Calculated properties

CaPaMo2O8 (No. 82) / r2SCAN+U / site-projected magnetic moment of Pa: 0.14 μ_B
ordered Ba0.5Ca0.5Rh2 (No. 216) / r²SCAN / site-projected magnetic moment of Rh: 0.28 μ_B
LaFe2Ni3 (No. 191) / r²SCAN / site-projected magnetic moment of La: -0.15 μ_B / site-projected magnetic moment of Fe: 2.97 μ_B / site-projected magnetic moment of Ni: 0.68 μ_B
KLiNp2Br8 (P-1) / r2SCAN+rVV10 / site-projected magnetic moment of Np: 3.74 μ_B
Hf3CoN (No. 63) / r²SCAN / site-projected magnetic moment of Co: 0.98 μ_B
C18H20MnN4O8 (No. 2) / r2SCAN+rVV10 / site-projected magnetic moment of Mn: 4.15 μ_B
PbInNpBr6 (No. 163) / r2SCAN+U / site-projected magnetic moment of Np: 3.78 μ_B
Y5NiSb2 (No. 62) / r2SCAN+rVV10 / site-projected magnetic moment of Ni: 0.12 μ_B
Tl3U3VSe8 (No. 166) / r2SCAN+rVV10 / site-projected magnetic moment of U: 2.28 μ_B / site-projected magnetic moment of V: 2.40 μ_B
Ti6WFe5 (No. 71) / r²SCAN / site-projected magnetic moment of W: 0.40 μ_B
Fe2Pd3Pt (No. 65) / r²SCAN / site-projected magnetic moment of Fe: 3.40 μ_B / site-projected magnetic moment of Pt: 0.36 μ_B
CrNi14Cu (No. 123) / r²SCAN / site-projected magnetic moment of Cr: -2.62 μ_B
PuBrF2 (Cmcm) / r²SCAN / site-projected magnetic moment of Pu: 4.51 μ_B
Rh2Pd3Pt2 (No. 12) / r²SCAN / site-projected magnetic moment of Rh: 1.23 μ_B / site-projected magnetic moment of Pt: 0.52 μ_B
Ca2YTcO6 (No. 14) / r²SCAN / site-projected magnetic moment of Tc: 1.14 μ_B
LiBaNpF8 (No. 1) / r2SCAN+U / site-projected magnetic moment of Np: 1.75 μ_B
CsMnRhCl6 (No. 149) / r2SCAN+U+rVV10 / site-projected magnetic moment of Mn: 4.49 μ_B
Ni6IrCu (No. 123) / r²SCAN / site-projected magnetic moment of Ir: 0.83 μ_B
Cs2NaGdCl6 (Fm-3m) / r2SCAN+rVV10 / site-projected magnetic moment of Gd: 6.94 μ_B
C22H22MnN8O6S2 (No. 2) / r2SCAN+rVV10 / site-projected magnetic moment of Mn: 4.24 μ_B
Na3Mn2PuSe6 (No. 12) / r²SCAN / site-projected magnetic moment of Mn: 4.18 μ_B / site-projected magnetic moment of Pu: 4.40 μ_B
Zr3MnIr2 (No. 65) / r²SCAN / site-projected magnetic moment of Mn: 3.37 μ_B
K2MoF6 (No. 164) / r2SCAN+U / site-projected magnetic moment of Mo: 1.11 μ_B / site-projected magnetic moment of F: 0.03 μ_B
TaV2Te6 (No. 12) / r2SCAN+rVV10 / site-projected magnetic moment of Ta: 0.14 μ_B / site-projected magnetic moment of V: 1.78 μ_B